Calculated properties

Calculations on CaNi5Si3 [Cmcm] (compare: mixture) with RPBE against the same mixture yield an E_RPBE(compound) − E_RPBE(competing-phase mixture) of -21 meV per atom.
With RPBE against the same mixture, we obtain for kotulskite (PdTe) [#194] (compare: mixture) an E_RPBE(compound) − E_RPBE(competing-phase mixture) of 18 meV per atom.
With RPBE against the same mixture, we obtain for orthorhombic AuPdSn8 [#21] (compare: mixture) an E_RPBE(compound) − E_RPBE(competing-phase mixture) of 16 meV per atom.
With RPBE against the same mixture, we obtain for Mg3Cu2Sn3 [Imm2] (compare: mixture) an E_RPBE(compound) − E_RPBE(competing-phase mixture) of 62 meV per atom.